First-principles data

* Ba2MgPt3Sn4 (P-4m2): r²SCAN 450 nm reflectance 35 %, 550 nm reflectance 50 %, 633 nm reflectance 56 %, 650 nm reflectance 57 %
* Li2BaCu2P2 (R-3m): r²SCAN 450 nm reflectance 30 %, 550 nm reflectance 33 %, 633 nm reflectance 33 %, 650 nm reflectance 32 %
* Ca2Pd5InGe2 (P4/mbm): r²SCAN 450 nm reflectance 47 %, 550 nm reflectance 50 %, 633 nm reflectance 61 %, 650 nm reflectance 62 %
* CaHfRh2 (P4/mmm): r²SCAN 450 nm reflectance 34 %, 550 nm reflectance 47 %, 633 nm reflectance 51 %, 650 nm reflectance 52 %
* AuIn2Ga (R3m): r²SCAN 450 nm reflectance 74 %, 550 nm reflectance 77 %, 633 nm reflectance 80 %, 650 nm reflectance 80 %
* Zr3Cu3Al2 (P6_3/mcm): r²SCAN 450 nm reflectance 57 %, 550 nm reflectance 58 %, 633 nm reflectance 60 %, 650 nm reflectance 59 %
* Sc3CO2 (Immm): r²SCAN 450 nm reflectance 21 %, 550 nm reflectance 17 %, 633 nm reflectance 5 %, 650 nm reflectance 5 %
* ScAgSb2 (P4/nmm): r²SCAN 450 nm reflectance 54 %, 550 nm reflectance 52 %, 633 nm reflectance 53 %, 650 nm reflectance 54 %
* BaLa2In3 (P4/mmm): r²SCAN 450 nm reflectance 57 %, 550 nm reflectance 63 %, 633 nm reflectance 60 %, 650 nm reflectance 59 %
* SnGeSe2 (P2_1/m): r2SCAN+rVV10 450 nm reflectance 63 %, 550 nm reflectance 63 %, 633 nm reflectance 61 %, 650 nm reflectance 61 %
* V3Mn4Ge (Pmmm): r²SCAN 450 nm reflectance 50 %, 550 nm reflectance 50 %, 633 nm reflectance 53 %, 650 nm reflectance 53 %
* Hf3Co2Cu (Cmmm): r²SCAN 450 nm reflectance 44 %, 550 nm reflectance 44 %, 633 nm reflectance 46 %, 650 nm reflectance 46 %